Al$_3$NiTi$_2$, (10-10) film, around 9 Å in thickness, indices relative to the ordered structure's axes, outermost Al exchanged for Si by PBEsol+DMFT => coefficient of the T-linear term in the electronic heat capacity 20.688 mJ/(mol K²)